First-principles data

Crystal & Symmetry & System & Method & Remark & Result \\
\hline
cubic CdSc$_{2}$S$_{4}$ & Fd$\bar{3}$m, cubic & - & r²SCAN with the gap of HSE06, with independent particles & - & film's extinction coefficient k at 532 nm 0.05; film's refractive index n at 532 nm 2.72 \\
K2Cu2Cl7 & P-1 & - & r²SCAN+rVV10 & - & mean Bader basin volume (K) 20.3 Å³; mean Bader basin volume (Cu) 11.2 Å³; mean Bader basin volume (Cl) 28.4 Å³ \\
hexagonal CaTa$_{4}$O$_{11}$ & P6$_{3}$22, hexagonal & - & BLYP & - & energy of formation -3.11 eV per atom \\
Ge2SnTeS3 & Cm & - & DFT (PBEsol) & - & density of states within about 0.4 eV of the Fermi level 0.327 states/eV per atom; shear modulus (Hill average) 12.48 GPa; Young's modulus (Hill average) 33.27 GPa; highest zone-centre vibration of the computed cell 273.1 cm⁻¹; energy of mixing from Ge2SnTe4 and Ge2SnS4 in the C2/m structure 20.01 meV/atom; Poisson's ratio (Hill average) 0.333 \\
β-Ge$_{3}$N$_{4}$ & P6$_{3}$/m, hexagonal & (11$\bar{2}$0) face, top layer half a plane of N, then Ge & r2SCAN meta-GGA & - & surface energy 1.62 J/m² \\
rhombohedral Sr$_{2}$NCl & R$\bar{3}$m, rhombohedral & at 600 K & r2SCAN meta-GGA & - & median free path (heat carriers) 6.3 nm; median speed (heat carriers) 2.4 km/s; median lifetime (heat carriers) 2.7 ps \\
tetragonal Mg$_{4}$IrCu$_{3}$ & P4/mmm, tetragonal & - & r2SCAN meta-GGA & - & volume 15.0 Å³ per atom \\
Rb2W2O7 & P21/c & - & r2SCAN meta-GGA & without LO-TO splitting & top optical phonon 913 cm⁻¹ \\
Ag14AuIn & Amm2 & - & r2SCAN meta-GGA & - & field gradient Vzz (In) 2.71 ×10²¹ V/m²; field gradient's asymmetry (In) 0.10; quadrupole coupling size (In) 50.6 MHz; highest NQR line (In) 8.43 MHz \\
orthorhombic ScTiNb$_{2}$Si$_{2}$ & Ima2, orthorhombic & - & DFT (PBEsol) & - & energy of formation -0.63 eV per atom \\
Co4AgRuAl4 & P2/m & - & SevenNet-0 (machine-learned potential) & - & volume 13.6 Å³ per atom \\
orthorhombic Hf$_{4}$CoNi$_{3}$Si$_{4}$ & Pmm2, orthorhombic & on the lattice of V4CoNi3Si4 & HISS & - & theoretical band gap 0.00 eV \\
monoclinic Pd$_{3}$Cu$_{2}$Au$_{2}$ & C2/m, monoclinic & - & r2SCAN meta-GGA & - & elastic constant (C46) -12.1 GPa \\
Fm$\bar{3}$m Fe$_{3}$Al (111) deposited on P$\bar{3}$m1 PtS$_{2}$ (0001) & - & - & r²SCAN+rVV10 with HSE06 band edges & this method failed a lab check: a barrier's change between two metals on one substrate & electron barrier 0.946 eV; hole barrier 0.254 eV \\
rhombohedral VFe$_{11}$Si$_{4}$ & R$\bar{3}$m, rhombohedral & - & r2SCAN meta-GGA & - & bulk modulus 170 GPa \\
tetragonal Zr$_{3}$Pt$_{4}$Sb$_{4}$ & I$\bar{4}$2m, tetragonal & - & HSE06 + SOC & - & undoped conductivity over relaxation time (a, 900 K) 0.0023 ×10¹⁸ per Ω m s; undoped conductivity over relaxation time (c, 600 K) 1.3e-05 ×10¹⁸ per Ω m s; undoped conductivity over relaxation time (c, 900 K) 0.0022 ×10¹⁸ per Ω m s \\